DFT results

According to MS0, rhombohedral GaAsTe₂ [R3̄m, #166] has a volume of the conventional unit cell (hexagonal axes) of 304.2 Å³, a number of formula units Z of 3 and a volume per atom of 25.35 Å³.
According to r2SCAN+U+rVV10, Cs3Mn2Cl7 [I4/mmm] has a volume of the conventional unit cell (24 atoms) of 701.3 Å³.
At the PBE level, P2-NaCoO₂ [P6₃/mmc, #194] shows a volume of the conventional unit cell of 78.49 Å³ and a number of formula units Z of 2.
According to CHGNet 0.3.0 (machine-learned potential), AlN has a volume of the conventional unit cell (Z = 2) of 42.50 Å³.
At the PBEsol level, monoclinic La₂MoWN₆ [Pm, #6] shows a volume of the conventional unit cell of 127.3 Å³ and a number of formula units Z of 1.
At the r2SCAN level, orthorhombic Ba₄PtCu₃ [Pmm2, #25] shows a volume of the conventional unit cell (Z = 1) of 255.7 Å³ and a volume per atom of 31.96 Å³.
At the r2SCAN level, tetragonal Sr₃La₂O₅Te [P4/mmm, #123] shows a volume of the conventional unit cell (11 atoms) of 246.4 Å³ and a volume per atom of 22.40 Å³.
At the MACE-MPA-0 (machine-learned potential) level, monoclinic Na₂SnCSiO₇ [P2₁/m, #11] shows a volume of the conventional unit cell of 332.9 Å³ and a number of formula units Z of 2.
At the vdW-DF2 level, rhombohedral Sr₂PdSe [R3̄m, #166] shows a volume of the conventional unit cell (hexagonal axes, 12 atoms) of 396.6 Å³.
According to PBEsol, tetragonal NaInTe₂ [I4̄2d, #122] has a volume of the conventional unit cell (Z = 4) of 600.3 Å³ and a volume per atom of 37.52 Å³.
At the SevenNet-l3i5 (machine-learned potential) level, trigonal BaTiSe₃ [P3m1, #156] shows a volume of the conventional unit cell (5 atoms) of 137.7 Å³ and a volume per atom of 27.54 Å³.
According to r2SCAN, hexagonal Y₄GaTe₃ [P6₃/mmc, #194] has a volume of the conventional unit cell (16 atoms) of 461.8 Å³ and a volume per atom of 28.86 Å³.